Calculated properties

According to linear response in r2SCAN, Heusler DyPd2Sn has a λep of 1.54.